DFT results

Formula; Symmetry; Functional; Remark; Result
tetragonal Fe₂Ru₉Zn; No. 123; PBEsol; -; "volume of the unit cell 154.6 Å³; number of atoms in the cell 12"
Mo₃AlC₂ MAX phase; -; PBEsol; -; unit-cell volume (Z = 2) 146.7 Å³
triclinic TiV₇O₁₂; No. 1; r²SCAN+U; -; "unit cell volume 204.0 Å³; number of formula units Z 1"
orthorhombic Ti₃GeO₈; No. 47; r²SCAN+SOC; -; unit cell volume (12 atoms) 121.8 Å³
rhombohedral NaLaOSe; No. 160; PBE; -; "unit-cell volume (hexagonal axes, 12 atoms) 271.5 Å³; volume per atom 22.62 Å³"
trigonal Hg₃Zn₃S₄Se₂; No. 156; PBEsol; doubtful: two programs disagree under PBEsol; "unit cell volume (12 atoms) 279.1 Å³; volume per atom 23.26 Å³"
rock salt LaS; No. 225; r²SCAN+rVV10; -; cell volume (Z = 4) 201.8 Å³
orthorhombic ScIrSi₂; No. 62; PBE; -; "cell volume V 246.9 Å³; number of atoms in the cell 16"
cubic RuBe₂; No. 227; r2SCAN; -; "volume of the unit cell (Z = 8) 228.0 Å³; volume per atom 9.500 Å³"
tetragonal RbCdCl₂Br; No. 123; PET-MAD-S 1.6 (machine-learned potential); -; "unit cell volume 149.6 Å³; number of atoms in the cell 5; volume per atom 29.91 Å³"
hexagonal CsAgSe; No. 194; r2SCAN; -; "volume of the unit cell 195.5 Å³; number of atoms in the cell 6"
tetragonal IrRh₂; No. 139; TM; -; unit cell volume (6 atoms) 83.08 Å³